Simulation summary

Compound & Space group & Case & Theory & Remark & Result \\
\hline
Cd2B2O5 & P-1 & interstitial O & HSE06 hybrid DFT & - & transition level above valence band (+1/0) 0.83 eV; transition level below conduction band (+1/0) 3.52 eV; transition level above valence band (0/-2) 1.96 eV; transition level below conduction band (0/-2) 2.40 eV \\
BaSi(PO$_4$)$_2$ & C2/m, monoclinic & H interstitial defect & HSE06 hybrid DFT & - & transition level above valence band (+1/-1) 4.51 eV; transition level below conduction band (+1/-1) 2.88 eV \\
B-Ta$_2$O$_5$ & - & Ru atom occupying a Ta lattice site & r2SCAN with HSE06 band edges & further charges may be stable & transition level above valence band (-1/-2) 3.18 eV; transition level below conduction band (-1/-2) 1.51 eV; transition level above valence band (-2/-3) 3.73 eV; transition level below conduction band (-2/-3) 0.96 eV \\
GaAl$_3$N$_4$ & Pmn2$_1$, orthorhombic & N on the Al site, 2a site at (0, 0.83, 0.5) & r2SCAN with HSE06 band edges & - & transition level above valence band (+2/+1) 1.18 eV; transition level below conduction band (+2/+1) 3.79 eV; transition level above valence band (+1/0) 2.38 eV; transition level below conduction band (+1/0) 2.58 eV; transition level above valence band (0/-1) 2.63 eV; transition level below conduction band (0/-1) 2.34 eV \\
monoclinic ZrO$_2$ & - & Zr self-interstitial & HSE06 hybrid DFT & further charges may be stable & transition level above valence band (+1/0) 4.58 eV; transition level below conduction band (+1/0) 0.63 eV \\
alpha-quartz SiO$_2$ & P3$_2$21, trigonal & F interstitial defect adjacent to a Zr atom occupying a Si lattice site & PBE0 & Zr_Si–F_i can rearrange into a lower defect & transition level above valence band (0/-1) 2.33 eV \\
RbCdCl$_3$ & Pnma, orthorhombic & Rb vacancy & HSE06 hybrid DFT & further charges may be stable & transition level above valence band (+1/-1) 0.98 eV; transition level below conduction band (+1/-1) 4.13 eV \\
Sc$_6$WO$_{12}$ & R$\bar{3}$, rhombohedral & N atom occupying an O lattice site, 18f site at (0.02, 0.18, 0.88) & HSE06 hybrid DFT & further charges may be stable & transition level above valence band (+3/-1) 1.83 eV; transition level below conduction band (+3/-1) 2.83 eV \\
AgSO$_3$F & P2$_1$, monoclinic & N atom occupying an O lattice site, 2a site at (0.06, 0.27, 0.75) & HSE06 hybrid DFT & further charges may be stable & transition level above valence band (0/-1) 1.67 eV; transition level below conduction band (0/-1) 2.72 eV \\
Si2(CN2)N2 & Aea2 & Ti on C's site & DD-RSH-CAM & - & transition level above valence band (+2/+1) 0.83 eV; transition level below conduction band (+2/+1) 6.63 eV; transition level above valence band (+1/0) 2.58 eV; transition level below conduction band (+1/0) 4.88 eV; transition level above valence band (0/-2) 5.21 eV; transition level below conduction band (0/-2) 2.25 eV \\
Ag$_2$GaAlSe$_4$ & I$\bar{4}$, tetragonal & Al vacancy & r2SCAN+rVV10 with HSE06 band edges & - & transition level above valence band (+1/0) 0.27 eV; transition level below conduction band (+1/0) 1.62 eV \\
Al$_2$BiSb & I$\bar{4}$2d, tetragonal & Al vacancy & r2SCAN+rVV10 with HSE06 band edges & further charges may be stable & transition level above valence band (-1/-2) 0.41 eV; transition level below conduction band (-1/-2) 0.85 eV; transition level above valence band (-2/-3) 0.73 eV; transition level below conduction band (-2/-3) 0.54 eV \\
La2Pd2O5 & P42/m & interstitial H & r2SCAN with HSE06 band edges & - & transition level above valence band (+1/-1) 2.31 eV; transition level below conduction band (+1/-1) 0.56 eV \\
BiSiTe$_3$ & P$\bar{3}$1m, trigonal & N atom occupying a Te lattice site & HSE06 hybrid DFT & - & transition level above valence band (0/-1) 0.02 eV; transition level below conduction band (0/-1) 1.16 eV \\
SrSnSi$_3$O$_9$ & P$\bar{6}$c2, hexagonal & Li atom occupying a Sr lattice site & r2SCAN with HSE06 band edges & further charges may be stable & transition level above valence band (0/-1) 1.68 eV; transition level below conduction band (0/-1) 4.05 eV \\
beta-Si3N4 & P63/m & Ge on Si's site next to Ti on Si's site & PBE0 & - & transition level above valence band (0/-1) 4.00 eV \\